When F replacing O (FO) in CaC₂O₄ (calcium oxalate) (Pmna) (4h site at (0, 0.47, 0.18)) is calculated with r2SCAN with HSE06 band edges, the unpaired electrons (charge +1) is 0.00 and the unpaired electrons (charge 0) is 1.

When interstitial F in Ti2SiC (P63/mmc) is calculated with DFT-r2SCAN, the volume that one added F atom takes up is 9.9 Å³ and the change of the cell's net moment with one F atom added is 0.00 μB.

When Mn2RhTe6 (P-31m) is calculated with r2SCAN + spin-orbit coupling, the magnetic anisotropy constant is 1.21 MJ/m³ and the magnetic anisotropy energy is 0.87 meV per magnetic atom.

When a random solid solution of AlₓIr₁₋ₓF₃ (x = 0.5) (R3̄c) is calculated with DFT-r2SCAN, the formation energy is -2.67 eV per atom.